orthorhombic C18H12ClCu2N4O2 (space group Ama2, orthorhombic) by r2SCAN+rVV10 => C11 122 GPa, C12 10.8 GPa, C13 20.8 GPa, C22 15.7 GPa, C23 10.0 GPa, C33 35.1 GPa
monoclinic AuSb2O6 (space group P21/c, monoclinic) by DFT-r2SCAN => C46 -8.9 GPa
monoclinic Cu3(PO4)2·H2O (space group C2/c, monoclinic) by DFT-r2SCAN => C46 -2.1 GPa
rhombohedral La-Rh compound La3Rh2 (space group R-3c, rhombohedral) by DFT-r2SCAN => C11 70.2 GPa, C12 41.4 GPa, C13 37.8 GPa, C33 74.7 GPa, C44 18.4 GPa, C14 -0.3 GPa
orthorhombic zirconium silver nitride (Zr2AgN) (space group Cmcm, orthorhombic) by DFT-r2SCAN => C44 83.6 GPa, C55 87.0 GPa, C66 31.1 GPa
triclinic AgNi(SO4)2 (space group P-1, triclinic) by r2SCAN+U => C45 4.2 GPa, C46 11.1 GPa, C56 16.6 GPa
tetragonal Ba-In-Sn compound Ba2In7Sn (space group P-4m2, tetragonal) by DFT-r2SCAN => C11 50.0 GPa, C12 38.4 GPa, C13 28.4 GPa, C33 69.8 GPa, C44 25.2 GPa, C66 16.7 GPa
orthorhombic barium mercury sulfide (Ba2HgS5) (space group Pnma, orthorhombic) by r2SCAN+rVV10 => C44 24.5 GPa, C55 17.4 GPa, C66 13.2 GPa
tetragonal Nb-Au compound NbAu2 (space group I4/mmm, tetragonal) by DFT-r2SCAN => C11 219 GPa, C12 144 GPa, C13 148 GPa, C33 229 GPa, C44 68.2 GPa, C66 40.7 GPa
monoclinic Al2Si2O5(OH)4 (space group Cc, monoclinic) by r2SCAN+rVV10 => C46 2.1 GPa
triclinic Y-Co compound Y13Co2 (space group P-1, triclinic) by DFT-r2SCAN => C11 71.2 GPa, C12 23.2 GPa, C13 22.8 GPa, C22 69.3 GPa, C23 23.4 GPa, C33 69.7 GPa
monoclinic Ti-W-Al compound Ti3WAl (space group C2/m, monoclinic) by DFT-r2SCAN => C11 253 GPa, C12 78.9 GPa, C13 80.2 GPa, C22 232 GPa, C23 121 GPa, C33 208 GPa